First-principles data

CaGeCl4 [C2/m]
functional: r2SCAN+rVV10
cell volume V (12 atoms): 317.5 Å³

SrSO3 [P21/m]
functional: r²SCAN
cell volume V: 141.4 Å³
number of atoms in the cell: 10

rhombohedral CdAlAsS [No. 160]
functional: LDA
cell volume V (hexagonal axes, 12 atoms): 274.0 Å³
volume per atom: 22.83 Å³

cubic Ti$_{6}$PtIn [No. 200]
functional: PBEsol
cell volume V (8 atoms): 130.5 Å³

NbWO5 [Amm2]
functional: PBEsol
cell volume V: 188.5 Å³
number of formula units Z: 2

monoclinic CaSn$_{3}$S$_{4}$ [No. 8]
functional: r2SCAN+rVV10
cell volume V (16 atoms): 377.8 Å³
volume per atom: 23.61 Å³

rhombohedral Mg$_{2}$CdZn$_{2}$Se$_{5}$ [No. 160]
functional: PBEsol+D3(BJ)
cell volume V (hexagonal axes): 742.1 Å³
number of formula units Z: 3

tetragonal Rh$_{3}$Ga [No. 139]
functional: r²SCAN
cell volume V: 109.9 Å³
number of atoms in the cell: 8
volume per atom: 13.74 Å³

tetragonal TiRuGe [No. 129]
functional: PBEsol
cell volume V: 94.34 Å³
number of atoms in the cell: 6

Mn3Fe3Ga2 [Pmmm]
functional: PBEsol
cell volume V (8 atoms): 92.51 Å³
volume per atom: 11.56 Å³

orthorhombic Mg$_{2}$BiPO$_{6}$ [No. 63]
functional: PBEsol
cell volume V (Z = 4): 491.9 Å³

tetragonal Hf$_{2}$Hg [No. 139]
functional: r²SCAN
cell volume V: 129.1 Å³
number of formula units Z: 2

BaTiTeO6 [P312]
functional: r²SCAN
cell volume V: 136.3 Å³
number of atoms in the cell: 9

Sr3PdAs4 [Immm]
functional: HSE06
cell volume V (16 atoms): 436.4 Å³

orthorhombic HfZrNb$_{2}$O$_{8}$ [No. 25]
functional: PET-OMat-S (machine-learned potential)
cell volume V: 134.3 Å³
number of formula units Z: 1
volume per atom: 11.19 Å³

monoclinic PbGeS$_{3}$ [No. 14]
functional: r2SCAN+rVV10
cell volume V: 497.8 Å³
number of atoms in the cell: 20
volume per atom: 24.89 Å³